{"compound": "tetragonal H4Pb2CuO4Cl2", "space_group": "P4mm, tetragonal", "method": "r2SCAN", "volume of the unit cell [Å³]": 190.0, "number of atoms in the cell": 13, "volume per atom [Å³]": 14.61}
{"compound": "beta-gallium(II) sulfide", "space_group": "P6_3/mmc, hexagonal", "method": "vdW-DF2", "volume of the unit cell (Z = 4) [Å³]": 198.1}
{"compound": "tetragonal Ac2HfN2Se2", "space_group": "I4/mmm, tetragonal", "method": "mBEEF", "volume of the unit cell (14 atoms) [Å³]": 296.9}
{"compound": "TaAs2", "space_group": "I4/mmm", "method": "PBE", "volume of the unit cell [Å³]": 101.8, "number of atoms in the cell": 6}
{"compound": "tetragonal ordered Si0.5Ge0.5", "space_group": "I-4m2, tetragonal", "method": "PBE", "volume of the unit cell (12 atoms) [Å³]": 263.7}
{"compound": "Ba2AsI", "space_group": "R-3m", "method": "r2SCAN+rVV10", "volume of the unit cell (hexagonal axes) [Å³]": 495.0, "number of formula units Z": 3}
{"compound": "orthorhombic Ag2GeTe2S", "space_group": "Cmc2_1, orthorhombic", "method": "HSE06+D3", "volume of the unit cell (Z = 4) [Å³]": 637.0}
{"compound": "tetragonal Tb2PdNi2", "space_group": "P4/mbm, tetragonal", "method": "PBE", "volume of the unit cell [Å³]": 186.4, "number of atoms in the cell": 10}
{"compound": "AgAuY2O4", "space_group": "P-6m2", "method": "SevenNet-0 (machine-learned potential)", "volume of the unit cell [Å³]": 136.6, "number of formula units Z": 1, "volume per atom [Å³]": 17.08}
{"compound": "B3 titanium nitride", "method": "MEAM (force field)", "volume of the unit cell (Z = 4) [Å³]": 72.11}
{"compound": "tetragonal iron tetrapolyvanadate (Fe2V4O13)", "space_group": "P4/mmm, tetragonal", "method": "r2SCAN+U", "volume of the unit cell [Å³]": 424.1, "number of atoms in the cell": 19, "volume per atom [Å³]": 22.32}
{"compound": "monoclinic SbS2", "space_group": "C2/m, monoclinic", "method": "r2SCAN+D3(BJ)", "volume of the unit cell [Å³]": 278.5, "number of atoms in the cell": 12}
{"compound": "triclinic RaMn23F48", "space_group": "P1, triclinic", "method": "r2SCAN+U", "volume of the unit cell (72 atoms) [Å³]": 952.6}
{"compound": "Y2AuCu3", "space_group": "P4mm", "method": "r2SCAN", "volume of the unit cell (Z = 1) [Å³]": 110.4, "volume per atom [Å³]": 18.40}
{"compound": "orthorhombic BaRhOF4", "space_group": "Pbcm, orthorhombic", "method": "r2SCAN", "volume of the unit cell (28 atoms) [Å³]": 394.8}
{"compound": "Zr2Ti2Nb2Ni9", "space_group": "P1", "method": "r2SCAN", "volume of the unit cell (15 atoms) [Å³]": 204.2}
{"compound": "rhombohedral Li6AcSb3", "space_group": "R-3m, rhombohedral", "method": "r2SCAN+rVV10", "volume of the unit cell (hexagonal axes, Z = 3) [Å³]": 647.1, "volume per atom [Å³]": 21.57}
{"compound": "CdSnGeZnO4", "space_group": "Pm", "method": "HSE06", "volume of the unit cell [Å³]": 118.8, "number of atoms in the cell": 8}
{"compound": "monoclinic MoTeC2Se2", "space_group": "P2/m, monoclinic", "method": "PBE", "volume of the unit cell (Z = 1) [Å³]": 134.4}
{"compound": "K2NaGeOF5", "space_group": "I4mm", "method": "SevenNet-l3i5 (machine-learned potential)", "volume of the unit cell [Å³]": 295.3, "number of formula units Z": 2, "volume per atom [Å³]": 14.77}
{"compound": "HfTaSe4", "space_group": "P-3m1", "method": "rev-vdW-DF2", "volume of the unit cell (6 atoms) [Å³]": 139.3, "volume per atom [Å³]": 23.22}
{"compound": "orthorhombic Gd2Mn2Ni5Cu3", "space_group": "Cmcm, orthorhombic", "method": "r2SCAN", "volume of the unit cell (Z = 4) [Å³]": 694.1}
{"compound": "tetragonal Sc2HfN3", "space_group": "I4/mmm, tetragonal", "method": "LAK", "volume of the unit cell [Å³]": 419.0, "number of formula units Z": 6}
{"compound": "orthorhombic Ti2TaC3", "space_group": "Pnma, orthorhombic", "method": "r2SCAN", "volume of the unit cell [Å³]": 251.8, "number of formula units Z": 4}
{"compound": "tetragonal NbWAu8", "space_group": "P4/m, tetragonal", "method": "SCAN", "volume of the unit cell [Å³]": 167.8, "number of formula units Z": 1}
{"compound": "Sr2In2O2Te3", "space_group": "C2/m", "method": "HISS", "volume of the unit cell [Å³]": 465.4, "number of formula units Z": 2, "volume per atom [Å³]": 25.85}
{"compound": "trigonal NaLiZnTe2", "space_group": "P3m1, trigonal", "method": "r2SCAN", "volume of the unit cell [Å³]": 130.9, "number of formula units Z": 1}
{"compound": "HfCoSi", "space_group": "F-43m", "method": "PBEsol", "volume of the unit cell (12 atoms) [Å³]": 187.0}
{"compound": "PrCo2B2", "space_group": "I4/mmm", "method": "r2SCAN", "volume of the unit cell [Å³]": 128.4, "number of atoms in the cell": 10}
{"compound": "hexagonal Ba2Rh9B6", "space_group": "P6/mmm, hexagonal", "method": "r2SCAN", "volume of the unit cell (Z = 1) [Å³]": 242.4}
{"compound": "rhombohedral CdLa2MnO6", "space_group": "R-3, rhombohedral", "method": "r2SCAN", "volume of the unit cell (hexagonal axes, 30 atoms) [Å³]": 387.1}
{"compound": "Ca5Pb4Al", "space_group": "P4/mmm", "method": "r2SCAN+rVV10", "volume of the unit cell [Å³]": 284.2, "number of formula units Z": 1}